Sc5ZnSn3 (P63/mcm)
functional: r²SCAN
unscreened Drude ħω_p: 2.60 eV
smallest eigenvalue of the unscreened plasma frequency tensor: 2.00 eV
lowest bulk plasmon energy: 14.45 eV
solar absorptance α_s (opaque): 49 %
visible light transmission (VLT) through a 10 nm film: 28 %
spectral width of the hyperbolic regime: 0.00 eV

MgPdCuZn (F-43m)
functional: r²SCAN
unscreened Drude ħω_p: 8.65 eV
lowest bulk plasmon energy: 12.75 eV
plasmonic quality factor −ε_1/ε_2 at 633 nm: 7.8
solar absorptance α_s (opaque): 17 %
visible light transmission (VLT) through a 10 nm film: 64 %
⟨ε_2^inter⟩ (800–2500 nm): 6.0

ScCu6Ga4 (P-6m2)
functional: r²SCAN
unscreened Drude ħω_p: 5.52 eV
smallest eigenvalue of the unscreened plasma frequency tensor: 5.20 eV
lowest bulk plasmon energy: 14.33 eV
plasmonic quality factor −ε_1/ε_2 at 633 nm: 0.31
solar absorptance α_s (opaque): 33 %
visible light transmission (VLT) through a 10 nm film: 22 %

La3PtZn3 (Imm2)
functional: r²SCAN
unscreened Drude ħω_p: 2.75 eV
smallest eigenvalue of the unscreened plasma frequency tensor: 2.16 eV
lowest bulk plasmon energy: 12.04 eV
plasmonic quality factor −ε_1/ε_2 at 633 nm: 0.54
solar absorptance α_s (opaque): 36 %
visible light transmission (VLT) through a 10 nm film: 35 %

YRh4ZnGa2 (P4/mmm)
functional: r²SCAN
unscreened Drude ħω_p: 3.64 eV
smallest eigenvalue of the unscreened plasma frequency tensor: 3.51 eV
lowest bulk plasmon energy: 13.77 eV
solar absorptance α_s (opaque): 48 %
visible light transmission (VLT) through a 10 nm film: 21 %
spectral width of the hyperbolic regime: 0.00 eV

CaPt6CuB2 (P6/mmm)
functional: r²SCAN
unscreened Drude ħω_p: 5.81 eV
smallest eigenvalue of the unscreened plasma frequency tensor: 4.91 eV
lowest bulk plasmon energy: 17.10 eV
plasmonic quality factor −ε_1/ε_2 at 633 nm: 0.49
solar absorptance α_s (opaque): 35 %
visible light transmission (VLT) through a 10 nm film: 24 %

La4RuCl5 (C2/m)
functional: r²SCAN+rVV10
unscreened Drude ħω_p: 1.11 eV
smallest eigenvalue of the unscreened plasma frequency tensor: 0.26 eV
lowest bulk plasmon energy: 10.97 eV
solar absorptance α_s (opaque): 75 %
visible light transmission (VLT) through a 10 nm film: 66 %
spectral width of the hyperbolic regime: 0.10 eV

Y2PtGa (P4/mmm)
functional: r²SCAN
unscreened Drude ħω_p: 4.74 eV
smallest eigenvalue of the unscreened plasma frequency tensor: 4.66 eV
lowest bulk plasmon energy: 12.80 eV
plasmonic quality factor −ε_1/ε_2 at 633 nm: 0.07
solar absorptance α_s (opaque): 43 %
visible light transmission (VLT) through a 10 nm film: 31 %

Y2ZrPt9 (P4/mmm)
functional: r²SCAN
unscreened Drude ħω_p: 4.14 eV
smallest eigenvalue of the unscreened plasma frequency tensor: 4.07 eV
lowest bulk plasmon energy: 12.94 eV
solar absorptance α_s (opaque): 45 %
visible light transmission (VLT) through a 10 nm film: 10 %
spectral width of the hyperbolic regime: 0.00 eV

Hf2Pd3Cu3 (R32)
functional: r²SCAN
unscreened Drude ħω_p: 3.77 eV
smallest eigenvalue of the unscreened plasma frequency tensor: 3.59 eV
lowest bulk plasmon energy: 10.79 eV
solar absorptance α_s (opaque): 50 %
visible light transmission (VLT) through a 10 nm film: 18 %
spectral width of the hyperbolic regime: 0.00 eV

NbW3Mo4 (Pmmm)
functional: r²SCAN
unscreened Drude ħω_p: 7.34 eV
smallest eigenvalue of the unscreened plasma frequency tensor: 7.25 eV
lowest bulk plasmon energy: 15.28 eV
plasmonic quality factor −ε_1/ε_2 at 633 nm: 0.07
solar absorptance α_s (opaque): 36 %
visible light transmission (VLT) through a 10 nm film: 18 %

BaMgCuGa (R3m)
functional: r²SCAN
unscreened Drude ħω_p: 3.43 eV
smallest eigenvalue of the unscreened plasma frequency tensor: 2.71 eV
lowest bulk plasmon energy: 9.72 eV
plasmonic quality factor −ε_1/ε_2 at 633 nm: 0.52
solar absorptance α_s (opaque): 44 %
visible light transmission (VLT) through a 10 nm film: 44 %

CaIn5Ga (P4/mmm)
functional: r²SCAN
unscreened Drude ħω_p: 6.49 eV
smallest eigenvalue of the unscreened plasma frequency tensor: 6.26 eV
lowest bulk plasmon energy: 11.44 eV
plasmonic quality factor −ε_1/ε_2 at 633 nm: 0.89
solar absorptance α_s (opaque): 22 %
visible light transmission (VLT) through a 10 nm film: 18 %

Ca2LaIr (Pnma)
functional: r²SCAN
unscreened Drude ħω_p: 1.76 eV
smallest eigenvalue of the unscreened plasma frequency tensor: 1.54 eV
lowest bulk plasmon energy: 11.31 eV
plasmonic quality factor −ε_1/ε_2 at 633 nm: 0.15
solar absorptance α_s (opaque): 46 %
visible light transmission (VLT) through a 10 nm film: 34 %

Sr2CaPt (Cmcm)
functional: r²SCAN+rVV10
unscreened Drude ħω_p: 2.16 eV
smallest eigenvalue of the unscreened plasma frequency tensor: 1.72 eV
lowest bulk plasmon energy: 5.76 eV
plasmonic quality factor −ε_1/ε_2 at 633 nm: 0.68
solar absorptance α_s (opaque): 40 %
visible light transmission (VLT) through a 10 nm film: 51 %

ZrTiN2 (I4_1/amd)
functional: r²SCAN
unscreened Drude ħω_p: 7.51 eV
smallest eigenvalue of the unscreened plasma frequency tensor: 7.16 eV
lowest bulk plasmon energy: 15.37 eV
plasmonic quality factor −ε_1/ε_2 at 633 nm: 4.0
solar absorptance α_s (opaque): 23 %
visible light transmission (VLT) through a 10 nm film: 69 %

Sc8C3OSe3 (R-3m)
functional: r²SCAN
unscreened Drude ħω_p: 2.59 eV
smallest eigenvalue of the unscreened plasma frequency tensor: 1.73 eV
lowest bulk plasmon energy: 18.02 eV
solar absorptance α_s (opaque): 64 %
visible light transmission (VLT) through a 10 nm film: 43 %
spectral width of the hyperbolic regime: 0.00 eV

Pd3Pt2In4 (C2/m)
functional: r²SCAN
unscreened Drude ħω_p: 6.41 eV
smallest eigenvalue of the unscreened plasma frequency tensor: 5.48 eV
lowest bulk plasmon energy: 11.94 eV
plasmonic quality factor −ε_1/ε_2 at 633 nm: 0.57
solar absorptance α_s (opaque): 35 %
visible light transmission (VLT) through a 10 nm film: 40 %

Mg4Cu3 (P6/mmm)
functional: r²SCAN
unscreened Drude ħω_p: 6.31 eV
smallest eigenvalue of the unscreened plasma frequency tensor: 5.88 eV
lowest bulk plasmon energy: 11.27 eV
plasmonic quality factor −ε_1/ε_2 at 633 nm: 2.3
solar absorptance α_s (opaque): 18 %
visible light transmission (VLT) through a 10 nm film: 28 %

Ca2Pt2Au (C2/c)
functional: r²SCAN
unscreened Drude ħω_p: 3.43 eV
smallest eigenvalue of the unscreened plasma frequency tensor: 2.97 eV
lowest bulk plasmon energy: 10.69 eV
solar absorptance α_s (opaque): 48 %
visible light transmission (VLT) through a 10 nm film: 30 %
spectral width of the hyperbolic regime: 0.00 eV

YAlB4 (Pbam)
functional: r²SCAN
unscreened Drude ħω_p: 4.09 eV
smallest eigenvalue of the unscreened plasma frequency tensor: 3.24 eV
lowest bulk plasmon energy: 18.90 eV
solar absorptance α_s (opaque): 46 %
spectral width of the hyperbolic regime: 0.04 eV

Zr5Ge4 (P6_3/mcm)
functional: r²SCAN
unscreened Drude ħω_p: 3.06 eV
smallest eigenvalue of the unscreened plasma frequency tensor: 2.40 eV
lowest bulk plasmon energy: 17.48 eV
solar absorptance α_s (opaque): 48 %
visible light transmission (VLT) through a 10 nm film: 23 %
spectral width of the hyperbolic regime: 0.00 eV

Ba2Pd6AgSb (C2/m)
functional: r²SCAN
unscreened Drude ħω_p: 2.62 eV
smallest eigenvalue of the unscreened plasma frequency tensor: 2.01 eV
solar absorptance α_s (opaque): 48 %
visible light transmission (VLT) through a 10 nm film: 25 %
spectral width of the hyperbolic regime: 0.00 eV
⟨ε_2^inter⟩ (800–2500 nm): 24

Zn6Ga12Sn (R-3m)
functional: r²SCAN
unscreened Drude ħω_p: 6.20 eV
smallest eigenvalue of the unscreened plasma frequency tensor: 6.15 eV
lowest bulk plasmon energy: 13.49 eV
plasmonic quality factor −ε_1/ε_2 at 633 nm: 1.4
solar absorptance α_s (opaque): 14 %
visible light transmission (VLT) through a 10 nm film: 11 %